First-principles data

Calculations on lithium hexafluoroaluminate (Li$_3$AlF$_6$) (space group R$\bar{3}$c, No. 167) with r2SCAN+rVV10 yield a cell volume (hexagonal axes) of 693.6 Å³ and a number of atoms in the cell of 60.
Calculations on vanadium digermanide (VGe$_2$) (space group I4/mmm, No. 139) with r2SCAN+D3(BJ)-ATM yield a cell volume of 85.81 Å³ and a number of formula units Z of 2.
Calculations on NbTaTi$_2$O$_8$ (space group C222, No. 21) with r²SCAN yield a volume of the conventional unit cell of 299.1 Å³ and a number of formula units Z of 2.
Calculations on cubic Laves phase TaCo$_2$ with r2SCAN+rVV10 yield a conventional cell volume (24 atoms) of 305.2 Å³ and a volume per atom of 12.72 Å³.
With PET-OMat-S (machine-learned potential), we obtain for Hg$_5$S$_2$Se$_3$ (space group I$\bar{4}$m2, No. 119) a volume of the unit cell (20 atoms) of 585.1 Å³ and a volume per atom of 29.26 Å³.
Calculations on CuBiO$_3$ (space group Pnma, No. 62) with GGA-PBEsol yield a volume of the conventional unit cell of 244.4 Å³ and a number of formula units Z of 4.
With r²SCAN, we obtain for rock-salt lithium chloride (space group Fm$\bar{3}$m, No. 225) a unit cell volume of 134.1 Å³ and a number of atoms in the cell of 8.
Calculations on antiperovskite K$_3$OI with r²SCAN yield a unit cell volume of 148.5 Å³ and a number of formula units Z of 1.
With PET-OMat-S (machine-learned potential), we obtain for RuCo$_2$NiSi$_8$ (space group C2/m, No. 12) a volume of the conventional unit cell of 326.3 Å³, a number of formula units Z of 2 and a volume per atom of 13.60 Å³.
With MACE-MPA-0 (machine-learned potential), we obtain for Au$_4$In$_2$Pd$_3$Sb$_3$ (space group P3m1, No. 156) a volume of the conventional unit cell (12 atoms) of 284.4 Å³ and a volume per atom of 23.70 Å³.
With GGA-PBEsol, we obtain for tetragonal BiGaH2HfTi5 (space group P4/mmm, No. 123) a volume of the conventional unit cell of 142.2 Å³ and a number of atoms in the cell of 10.
Calculations on NaNi$_3$AlO$_5$ (space group P2/m, No. 10) with r²SCAN yield a unit cell volume of 185.6 Å³, a number of atoms in the cell of 20 and a volume per atom of 9.280 Å³.
Calculations on MnRh$_6$Cd$_4$In (space group Amm2, No. 38) with PET-OMat-S (machine-learned potential) yield a volume of the conventional unit cell of 392.4 Å³, a number of formula units Z of 2 and a volume per atom of 16.35 Å³.
Calculations on Eu$_2$Rh$_3$Ir (space group P6$_3$/mmc, No. 194) with r²SCAN yield a unit cell volume (Z = 2) of 218.5 Å³.
With r²SCAN, we obtain for ZrNb$_2$N$_2$ (space group P6$_3$/mmc, No. 194) a cell volume of 130.0 Å³ and a number of formula units Z of 2.
Calculations on HfTi$_3$O$_8$ (space group Immm, No. 71) with RPBE yield a unit cell volume (24 atoms) of 273.9 Å³.
Calculations on Hf$_2$GaB$_6$ (space group P6/mmm, No. 191) with MS2 yield a unit cell volume (Z = 1) of 87.57 Å³ and a volume per atom of 9.730 Å³.
Calculations on CaY$_3$In$_8$ (space group R3m, No. 160) with r²SCAN yield a cell volume V (hexagonal axes, Z = 3) of 916.7 Å³.
With GGA-PBEsol, we obtain for Si$_2$GeO$_6$ (space group C2, No. 5) a unit cell volume (Z = 2) of 235.5 Å³.
Calculations on Na2Cu2Si4O11·2H2O (space group P-1) with r2SCAN+rVV10 yield a unit-cell volume (Z = 1) of 267.0 Å³.
Calculations on LiPdCu$_6$ (space group P4/mmm, No. 123) with r²SCAN yield a conventional cell volume of 95.12 Å³ and a number of formula units Z of 1.
Calculations on Y2Bi2Se3Te3 (space group Cm) with MACE-MPA-0+D3(BJ) (machine-learned potential) yield a conventional cell volume of 614.8 Å³ and a number of formula units Z of 2.
With GGA-PBE, we obtain for Dy$_2$Cr$_3$Fe$_{14}$P$_3$ (space group R$\bar{3}$m, No. 166) a unit cell volume (hexagonal axes) of 918.7 Å³ and a number of formula units Z of 3.
With r²SCAN, we obtain for Sc5Fe4Pd (space group P4/mmm) a unit cell volume of 171.7 Å³ and a number of formula units Z of 1.
Calculations on tetragonal Ca2PtNiN (space group P4/mmm, no. 123) with MACE-MPA-0 (machine-learned potential) yield a conventional cell volume of 88.49 Å³ and a number of atoms in the cell of 5.
Calculations on zinc-blende aluminum phosphide (space group F$\bar{4}$3m, No. 216) with MACE-MPA-0+D3(BJ) (machine-learned potential) yield a unit cell volume (Z = 4) of 161.0 Å³.
Calculations on Al2PAs (space group Cm) with GFN1-xTB (tight binding) yield a unit cell volume of 514.4 Å³, a number of formula units Z of 6 and a volume per atom of 21.44 Å³.
With BEEF-vdW, we obtain for AlGaS$_3$ (space group Cc, No. 9) a cell volume V (Z = 4) of 453.5 Å³ and a volume per atom of 22.68 Å³.
Calculations on VRuAs (space group P$\bar{6}$2m, No. 189) with GGA-PBEsol yield a cell volume V of 127.3 Å³, a number of formula units Z of 3 and a volume per atom of 14.14 Å³.
With GGA-PBE, we obtain for La2NiZnSb4 (space group P-4m2) a unit-cell volume (Z = 1) of 202.2 Å³.
With r²SCAN, we obtain for PdO2 (space group C2/m) a cell volume V of 615.6 Å³ and a number of formula units Z of 18.
With HSE, we obtain for AgInZrF$_8$ (space group P$\bar{1}$, No. 2) a unit cell volume (Z = 2) of 290.2 Å³ and a volume per atom of 13.19 Å³.